According to r²SCAN, orthorhombic La2RhP (Amm2, orthorhombic) has a mean La Bader volume of 22.5 Å³, a mean Rh Bader volume of 26.5 Å³ and a mean P Bader volume of 26.6 Å³.

According to r²SCAN, tetragonal Au5Zn3 (P4/mmm, tetragonal) has a 400–700 nm absorption cross section per volume of a sphere in water in the small-particle limit of 23 μm²/μm³ and a 700–1350 nm absorption cross section per volume of a sphere in water in the small-particle limit of 1.4 μm²/μm³.

According to HSE, half-Heusler HfIrSb has a lowest Γ-point phonon frequency excluding acoustic modes (imaginary reported as negative) of 166.7 cm⁻¹.

According to r²SCAN, monoclinic AuAs4 (P2_1/c, monoclinic) has an enthalpy of formation of 0.02 eV per atom.